indium antimonide/Cd$_{0.6875}$Mg$_{0.3125}$Se$_{0.125}$Te$_{0.875}$ on InSb(110) by HSE06 with spin–orbit coupling -> valence band offset E$_v$(InSb) − E$_v$(Cd$_{0.6875}$Mg$_{0.3125}$Se$_{0.125}$Te$_{0.875}$) 0.942 eV, calculated band gap of InSb 0.077 eV, calculated band gap of Cd$_{0.6875}$Mg$_{0.3125}$Se$_{0.125}$Te$_{0.875}$ 1.563 eV
C$_{22}$H$_{26}$O$_6$S in #38 by r2SCAN+rVV10 -> principal EFG component V$_{zz}$ at the S site -0.86 ×10²¹ V/m², EFG asymmetry (S) 0.85, S quadrupolar coupling magnitude 1.45 MHz, highest S NQR frequency 0.806 MHz
TlBa2LaSe4 in P2/m by r2SCAN+rVV10 -> number of electrons in occupied 6s states per Tl atom 1.9, Tl 6s-band center vs. VBM (occupied states) -4.17 eV, number of electrons in occupied 6p states per Tl atom 1.1, number of electrons in occupied 5p states per Ba atom 6.0, Ba 5p-band center vs. VBM (occupied states) -13.10 eV, number of electrons in occupied 5d states per La atom 1.7
BaRhSiO$_6$ in #149 by LDA+U -> calculated band gap E$_g$ 0.00 eV
CoF2 in P42/mnm, (100) surface, ending in F over Co by r2SCAN+U -> local moment on the cobalt atoms nearest the surface 2.58 Bohr magnetons
a-(SiO$_2$)$_{0.81}$(Al$_2$O$_3$)$_{0.125}$(Y$_2$O$_3$)$_{0.065}$ by r2SCAN+rVV10 (remark: a learned potential made the glass; this method failed its lab check; its conductivities tend to be low) -> thermal conductivity (Allen-Feldman, 600 K) 1.09 W/mK
ScMg$_3$Au$_2$ in #26 by r2SCAN -> ω$_p$ 3.74 eV, root-mean-square Fermi velocity 4.50 ×10⁵ m/s, product of resistivity and mean free path 16.9 ×10⁻¹⁶ Ω m², smallest intraband plasma frequency 2.94 eV, ħω_p (max) 4.46 eV, ρλ product along the best axis 12.2 ×10⁻¹⁶ Ω m²
Y$_2$IrGa in #123 by r2SCAN -> g(E$_F$) 0.43 per eV per atom